{"formula": "MoVS₂Te₂", "sg": "P3m1", "xc": "LDA", "remark": "another spin order may be lower", "magnetic moment [μB/formula unit]": 0.62}
{"formula": "PbInSeI", "sg": "P63mc", "xc": "r2SCAN", "magnetic moment [μB/formula unit]": 0.00}
{"formula": "Y6Ti21C26", "sg": "Fm-3m", "xc": "r2SCAN", "remark": "the magnetic order is undecided", "magnetic moment [μB/formula unit]": 0.90}
{"formula": "MgGe₄Se₅", "sg": "R3m", "xc": "r2SCAN+rVV10", "magnetic moment [μB/formula unit]": 0.00}
{"formula": "Pd₅InAl₂", "sg": "Pbam", "xc": "r2SCAN+rVV10", "magnetic moment [μB/formula unit]": 0.00}
{"formula": "RePtSb", "sg": "F-43m", "xc": "AM05", "remark": "another spin order may be lower", "magnetic moment [μB/formula unit]": 1.21}
{"formula": "PbMnI₄", "sg": "R3̄m", "xc": "HSE06", "magnetic moment [μB/formula unit]": 5.00}
{"formula": "BiCrO₃", "sg": "R3c", "xc": "LAK", "remark": "not the ground state", "magnetic moment [μB/formula unit]": 3.0}
{"formula": "EuIr₂Si₂", "sg": "I4/mmm", "xc": "BEEF-vdW", "magnetic moment [μB/formula unit]": 6.85}
{"formula": "KZnAs", "sg": "P4/nmm", "xc": "r2SCAN+rVV10", "magnetic moment [μB/formula unit]": 0.00}
{"formula": "Hf2NbTl", "sg": "Cmcm", "xc": "r2SCAN", "magnetic moment [μB/formula unit]": 0.00}
{"formula": "Hf₃Mn₂Co₇", "sg": "R3̄m", "xc": "r2SCAN", "magnetic moment [μB/formula unit]": 14.4}
{"formula": "RuPt₃", "sg": "Pm3̄m", "xc": "r2SCAN", "magnetic moment [μB/formula unit]": 0.00}
{"formula": "UO₂Br", "sg": "Cmcm", "xc": "HSE06+D3(BJ)", "remark": "other calculations of this phase find no net moment", "magnetic moment [μB/formula unit]": 1.0}
{"formula": "BaLa₂CoO₅", "sg": "I4/mcm", "xc": "r2SCAN", "magnetic moment [μB/formula unit]": 0.00}
{"formula": "YScIn₂", "sg": "Pmmm", "xc": "r2SCAN", "magnetic moment [μB/formula unit]": 0.00}
{"formula": "SrAl₂Si₄S₁₂", "sg": "P4/mcc", "xc": "r2SCAN+rVV10", "magnetic moment [μB/formula unit]": 0.00}
{"formula": "IrNi3Ti6Al2", "sg": "P3m1", "xc": "r2SCAN", "remark": "another spin order may be lower", "magnetic moment [μB/formula unit]": 1.16}
{"formula": "Fe4Co3Ni", "sg": "Cmmm", "xc": "LDA (VWN)", "remark": "another spin order may be lower", "magnetic moment [μB/formula unit]": 16.73}
{"formula": "Y₃GaSi₃", "sg": "Imm2", "xc": "r2SCAN", "magnetic moment [μB/formula unit]": 0.00}
{"formula": "FeBi2", "sg": "I4/mcm", "xc": "PBEsol+SOC", "remark": "other calculations of this phase find no net moment", "magnetic moment [μB/formula unit]": 2.35}
{"formula": "Co₂Pt₂PdMn₂Ni", "sg": "C2/m", "xc": "r2SCAN", "remark": "another spin order may be lower", "magnetic moment [μB/formula unit]": 13.61}
{"formula": "Ag3AsO4", "sg": "P-43n", "xc": "r2SCAN", "magnetic moment [μB/formula unit]": 0.00}
{"formula": "NiOsO4", "sg": "Cmmm", "xc": "r2SCAN", "magnetic moment [μB/formula unit]": 1.0}
{"formula": "Co3Ir6Ag2Cu", "sg": "Pm", "xc": "r2SCAN", "remark": "another spin order may be lower", "magnetic moment [μB/formula unit]": 8.46}
{"formula": "Sr₂Ni₃O₅", "sg": "Cmmm", "xc": "mBEEF", "magnetic moment [μB/formula unit]": 0.26}
{"formula": "Y₄Ni₃Zn", "sg": "Pmm2", "xc": "r2SCAN", "magnetic moment [μB/formula unit]": 0.00}
{"formula": "K₃Cr₄F₁₂", "sg": "R3̄m", "xc": "r2SCAN+U", "magnetic moment [μB/formula unit]": 15.00}
{"formula": "LaPdIn", "sg": "P6̄2m", "xc": "PBE", "magnetic moment [μB/formula unit]": 0.00}
{"formula": "VW₃S₄Te₄", "sg": "P3m1", "xc": "HSE06", "remark": "another spin order may be lower", "magnetic moment [μB/formula unit]": 1.76}
{"formula": "BeIn₂S₄", "sg": "Pc", "xc": "r2SCAN+rVV10", "magnetic moment [μB/formula unit]": 0.00}
{"formula": "LiOsAs₂O₆", "sg": "R3", "xc": "r2SCAN", "remark": "another spin order may be lower", "magnetic moment [μB/formula unit]": 3.0}